Computed values

crystal, symmetry, case, theory, remark, result
RbNd2CuS4, Cmcm, -, r²SCAN, -, distance to the next valence band 0.00 eV
Ca0.5Pb0.5Sn0.75Ti0.25O3/KTa0.75Nb0.25O3 on KTa0.75Nb0.25O3(001), -, -, a dielectric-dependent hybrid with spin–orbit coupling, -, hole barrier from the first layer into the second 0.829 eV; computed first layer's gap 3.773 eV; computed second layer's gap 3.450 eV
tetragonal LiLaPdGe₂ (lithium lanthanum palladium germanide), "I4̄m2, #119", -, r²SCAN, -, volume 19.4 Å³ per atom
trigonal F6 Li1 Na1 Si1, "P312, #149", -, r²SCAN, -, highest phonon frequency 842 cm-1; highest longitudinal phonon frequency at gamma 842 cm-1; mean phonon frequency 365 cm-1; Debye temperature of the mean phonon frequency 699 K; widest phonon gap 116 cm-1; zero point energy 67.8 meV/atom
YCuGa4, Cmcm, -, r²SCAN, -, volume 17.4 Å³ per atom
Sr2CdSbP, Cmc21, -, r2SCAN+rVV10, -, formation energy -1.06 eV per atom
orthorhombic F1 H3 O4 P1 Rb1, "Pna2₁, #33", -, r²SCAN, -, electron mass (along b) 0.52 m_e; electron mass (along a) 0.52 m_e; electron mass (along c) 0.55 m_e
Li4ScSbO6, C2, -, r²SCAN, -, electron mass (at 2° from the normal to the bc plane) 0.60 m_e; electron mass (along b) 0.61 m_e; electron mass (at 2° from c) 1.2 m_e
Ta6Co7, R-3m, -, HSE06, -, computed band gap 0.00 eV
rhombohedral Pt-Ni-Ag compound Pt₂NiAg, "R3̄m, #166", -, EAM (force field), without LO-TO splitting, highest zone-center phonon 254 cm⁻¹
orthorhombic Rb₂Li₂ZrTe₄ (rubidium lithium zirconium telluride), "C222, #21", -, HSE06, -, computed band gap 2.39 eV
HfZrTiNi2Pd2As4, Pm, -, r²SCAN, -, states at the Fermi level per eV per atom of its element (As 4p) 0.076
Ca3Al2Si2, Immm, -, r2SCAN with spin–orbit coupling, "The undoped crystal's own electrons and holes change the coefficient by 10 μV/K or more up to 10²¹ per cm³ at 300 K, up to 10²¹ at 600 K and up to 10²¹ at 900 K, and the second set's often at heavier doping and lower temperature too. Those values, of which some even have their sign reversed, hang on the overlap, and on giving electrons and holes the same relaxation time. r2SCAN can close a real gap. HSE06 gives these bands no gap", undoped Seebeck coefficient with scattering by density of states (300 K) -7 μV/K; undoped Seebeck coefficient with scattering by density of states (600 K) -11 μV/K; undoped Seebeck coefficient with scattering by density of states (900 K) -9 μV/K
tetragonal CdBeTe₂ (cadmium beryllium telluride), "I4̄2d, #122", Sb_Te center, "r2SCAN+rVV10, against HSE06's band edges", -, "defect's acceptor level, above the valence-band top 0.60 eV; defect's deepest level, from the nearer band edge 0.60 eV; peak energy of the acceptor's emission 1.90 eV; defect's classical barrier to capture 3.78 eV"
CoPt2, I4/mmm, -, MS-B86bl, -, magnetic moment 0.83 μB per atom
monoclinic As1 Pt1 Sb1, "P2₁/c, #14", "(100) surface plane, 12.5 Å film", r²SCAN, -, density of states within about 0.2 eV of the Fermi level 0.264 states/eV per atom
trigonal Al2 C1 N1 Ti4, "P3̄m1, #164", -, r²SCAN, -, interband ε2 (3 eV) 14; interband ε2 (5 eV) 15
tetragonal Y₂Pt₃CuSi₄ (yttrium platinum copper silicide), "P4̄m2, #115", -, r²SCAN, -, absorption of a small sphere in water (400 to 700 nm) 21 μm²/μm³; absorption of a small sphere in water (700 to 1350 nm) 6.9 μm²/μm³
piemontite (Ca₂MnAl₂Si₃O₁₂(OH)), -, -, HSE06, -, computed band gap 3.46 eV
NiPt8, I4/mmm, -, r²SCAN, -, magnetic moment 0.00 μB per atom
monoclinic Sc₂PdPtSb₂ (scandium palladium platinum antimonide), "Pm, #6", -, r²SCAN, -, mean Bader charge (Sc) 1.64 e; mean Bader charge (Pd) -1.15 e; mean Bader charge (Pt) -1.58 e; mean Bader charge (Sb) -0.27 e
triclinic La₄Zr₃O₁₂ (lanthanum zirconium oxide), "P1, #1", -, r²SCAN, -, largest longitudinal e 3.50 C/m²; largest longitudinal g 152 mV m/N; largest thickness coupling k2 31.0 %; largest clamped film e31f 3.86 C/m²
Y3GeN, Cmcm, -, r²SCAN, -, log moment slope with log volume -0.25; hydrostatic bulk modulus 93.6 GPa
orthorhombic Ca-Cu-Ga compound Ca₃Cu₂Ga₃, "Cmcm, #63", -, r²SCAN, -, colour CIELAB (L*) 83; colour CIELAB (a*) -2; colour CIELAB (b*) 6; colour CIELAB (C*) 6